Simulation summary

AsBaSe3 (P21/c) by r2SCAN+rVV10 -> average second-order on-site IFC of Ba atoms 57 N/m, average second-order on-site IFC of As atoms 259 N/m, average second-order on-site IFC of Se atoms 97 N/m